DFT results

When TiW₃ intermetallic (Fm3̄m) is calculated with r2SCAN, the ΔV_ZP/V_static is 0.22 % of volume, the 300 K volume is 15.86 Å³ per atom, the density at 300 K is 15.69 g/cm3, the static-lattice bulk modulus is 260 GPa, the bulk modulus (0 K) is 258 GPa and the bulk modulus (300 K) is 256 GPa.